{"compound": "HfCoNiIn", "space_group": "F-43m", "method": "LDA", "remark": "doubtful", "cell volume V (Z = 4) [Å³]": 228.6}
{"compound": "Sc3Y2N5", "space_group": "I4/mmm", "method": "PBEsol", "volume of the conventional unit cell (Z = 2) [Å³]": 250.7, "volume per atom [Å³]": 12.53}
{"compound": "Sc3CoIr2", "space_group": "Cmmm", "method": "r2SCAN", "cell volume V (Z = 4) [Å³]": 390.0}
{"compound": "B-Ta2O5", "method": "SevenNet-l3i5 (machine-learned potential)", "unit cell volume (28 atoms) [Å³]": 348.4, "volume per atom [Å³]": 12.44}
{"compound": "SrCoO2F", "space_group": "P21/c", "method": "r2SCAN+U", "unit cell volume [Å³]": 254.8, "number of atoms in the cell": 20}
{"compound": "GeS2", "space_group": "Pnnm", "method": "HSE06", "volume of the conventional unit cell [Å³]": 134.1, "number of formula units Z": 2}
{"compound": "Y2Pt3Si5", "space_group": "Ibam", "method": "r2SCAN", "volume of the conventional unit cell [Å³]": 678.8, "number of formula units Z": 4}
{"compound": "NiAuCo2In2", "space_group": "P3m1", "method": "WC", "volume of the conventional unit cell [Å³]": 87.30, "number of formula units Z": 1}